Simulation summary

[r²SCAN] La3Co4Si4 (I-43m): plasma frequency = 1.98 eV, root-mean-square Fermi velocity = 2.51 ×10⁵ m/s, product of resistivity and mean free path = 33.5 ×10⁻¹⁶ Ω m²
[r²SCAN] tetragonal Fe3 Hf2 Ti1 (P4/mmm): plasma frequency = 3.43 eV, root-mean-square Fermi velocity = 4.63 ×10⁵ m/s, product of resistivity and mean free path = 21.1 ×10⁻¹⁶ Ω m², smallest principal plasma frequency = 3.12 eV, largest principal value of ω_p = 3.57 eV, product of resistivity and electron mean free path along the most favourable axis = 19.1 ×10⁻¹⁶ Ω m²
[r²SCAN] orthorhombic Hf1 Ni1 Sc1 (Pnma): plasma frequency = 2.30 eV, root-mean-square Fermi velocity = 2.66 ×10⁵ m/s, product of resistivity and mean free path = 27.6 ×10⁻¹⁶ Ω m², smallest principal plasma frequency = 2.10 eV, largest principal value of ω_p = 2.46 eV, product of resistivity and electron mean free path along the most favourable axis = 22.6 ×10⁻¹⁶ Ω m²
[r²SCAN] Ta5Cr4Fe (P4/mmm): plasma frequency = 4.33 eV, root-mean-square Fermi velocity = 4.06 ×10⁵ m/s, product of resistivity and mean free path = 11.5 ×10⁻¹⁶ Ω m², smallest principal plasma frequency = 2.28 eV, largest principal value of ω_p = 5.05 eV, product of resistivity and electron mean free path along the most favourable axis = 8.40 ×10⁻¹⁶ Ω m²
[r²SCAN] PrNi2As2 (P4/nmm): plasma frequency = 3.89 eV, root-mean-square Fermi velocity = 5.38 ×10⁵ m/s, product of resistivity and mean free path = 18.5 ×10⁻¹⁶ Ω m², smallest principal plasma frequency = 3.07 eV, largest principal value of ω_p = 4.24 eV, product of resistivity and electron mean free path along the most favourable axis = 15.2 ×10⁻¹⁶ Ω m²
[r²SCAN] monoclinic Au1 Pd8 Sb2 (C2/m): plasma frequency = 4.11 eV, root-mean-square Fermi velocity = 4.66 ×10⁵ m/s, product of resistivity and mean free path = 14.6 ×10⁻¹⁶ Ω m², smallest principal plasma frequency = 3.88 eV, largest principal value of ω_p = 4.30 eV, product of resistivity and electron mean free path along the most favourable axis = 13.3 ×10⁻¹⁶ Ω m²
[r²SCAN] hexagonal Fe1 Ni3 (P-6m2): plasma frequency = 6.64 eV, root-mean-square Fermi velocity = 5.03 ×10⁵ m/s, product of resistivity and mean free path = 6.99 ×10⁻¹⁶ Ω m², smallest principal plasma frequency = 5.75 eV, largest principal value of ω_p = 7.04 eV, product of resistivity and electron mean free path along the most favourable axis = 5.66 ×10⁻¹⁶ Ω m²
[r²SCAN] cubic Ag2 In1 Pr1 (Fm-3m): plasma frequency = 4.37 eV, root-mean-square Fermi velocity = 7.01 ×10⁵ m/s, product of resistivity and mean free path = 18.7 ×10⁻¹⁶ Ω m²